Compound & Case & Functional & Drift mobility at 300 K [cm²/(V s)] & Weighted mobility at 300 K [cm²/(V s)] & Diffusion coefficient at 300 K [cm²/s] & Momentum relaxation time at 300 K [fs] & Acoustic branches share of resistance to nearest 5 percent & Conductivity mass at 300 K [m_e] \\
\hline
zinc-blende magnesium monosulfide & hole-type charge carriers & PBEsol on HSE06 bands + spin-orbit coupling & 8.6 & 57 & 0.22 & 9.1 & 30 & 1.9 \\